Simulation summary

We ran DFT (PBEsol) on Nb2 O6 W1 [C222, #21] and found that its unit-cell volume is 390.1 Å³ and its number of formula units Z is 2.

When zirconia [C2/m, #12] is calculated with hybrid DFT (HSE06), the volume of the unit cell (Z = 6) is 266.4 Å³.

We ran DFT (PBEsol) on NaCuHgGeSSe3 [P1] and found that its unit cell volume (Z = 1) is 194.9 Å³.

We ran HSE06+D3(BJ) on PtSe2Cl6 [P-1] and found that its unit cell volume (Z = 1) is 236.7 Å³ and its volume per atom is 26.30 Å³.

We ran DFT (r2SCAN) on NiRhIrPt [P4mm] and found that its unit cell volume is 53.96 Å³ and its number of formula units Z is 1.

We ran r2SCAN+rVV10 on C24H8O6 [P21/c, #14] and found that its conventional cell volume (Z = 2) is 731.9 Å³.

When Ga5 Ni4 Ru1 [P4/mmm, #123] is calculated with DFT (r2SCAN), the cell volume V (Z = 1) is 122.8 Å³.

When Ag3 W1 [Pm-3m, #221] is calculated with DFT (PBEsol), the unit-cell volume (Z = 1) is 66.05 Å³ and the volume per atom is 16.51 Å³.